Simulation summary

ZnBe3Se4 (space group P63mc) (carriers: holes) was studied in PBEsol, with HSE06's band energies, where its hole mobility from full matrix elements, along the best axis equals 200 cm²/(V s), its hole mobility in the basal plane, where the crystal is tetragonal, trigonal or hexagonal equals 200 cm²/(V s), its hole mobility along c, where the crystal is tetragonal, trigonal or hexagonal equals 89 cm²/(V s), its weighted hole mobility, the mobility times the density-of-states mass to the power 3/2 equals 69 cm²/(V s), its momentum relaxation time of holes equals 58 fs and its size of the Seebeck coefficient with 10¹⁸ holes per cm³, by that model equals 380 μV/K.